Calculated properties

- zinc-blende scandium nitride [F-43m, #216]: rev-vdW-DF2 cell volume V (Z = 4) 115.4 Å³
- AuNi6Al [P4/mmm, #123]: PET-OMat-S (machine-learned potential) cell volume V (8 atoms) 95.21 Å³